[DFT-PBEsol] NbZrW2C4 [P-1, triclinic]: volume of the unit cell = 174.6 Å³, number of atoms in the cell = 16, volume per atom = 10.91 Å³
[r²SCAN+rVV10] ZrSnW2N6 [R3, rhombohedral]: volume of the unit cell (hexagonal axes, Z = 3) = 351.9 Å³
[DFT-HSE06] NdN [Fm-3m]: volume of the unit cell = 136.2 Å³, number of atoms in the cell = 8, volume per atom = 17.02 Å³
[DFT-r2SCAN] Sr3MoO6 [Cmc21]: volume of the unit cell (40 atoms) = 728.0 Å³
[r²SCAN+D3(BJ)] PtPdTe3S [Cm, monoclinic]: volume of the unit cell = 270.2 Å³, number of formula units Z = 2
[PET-OMat-S (machine-learned potential)] W2CoRuCu3Ni [C2/m, monoclinic]: volume of the unit cell = 206.6 Å³, number of atoms in the cell = 16
[DFT-PBEsol] Ta2Ni3Zn [P63/mmc, hexagonal]: volume of the unit cell = 154.6 Å³, number of atoms in the cell = 12, volume per atom = 12.89 Å³
[r²SCAN+rVV10] CsAgHfTe3 [Cmcm, orthorhombic]: volume of the unit cell (24 atoms) = 788.2 Å³, volume per atom = 32.84 Å³
[DFT-HSE06] InCdF3 [Pm-3m]: volume of the unit cell (Z = 1) = 88.41 Å³
[DFT-r2SCAN] TbTa2SbO8 [C2, monoclinic]: volume of the unit cell = 302.9 Å³, number of formula units Z = 2, volume per atom = 12.62 Å³
[r²SCAN+rVV10] Ag2RhSiSe5 [Pnma, orthorhombic]: volume of the unit cell = 1644 Å³, number of atoms in the cell = 72, volume per atom = 22.84 Å³
[DFT-r2SCAN] Ba3CS [C2/m, monoclinic]: volume of the unit cell (120 atoms) = 4860 Å³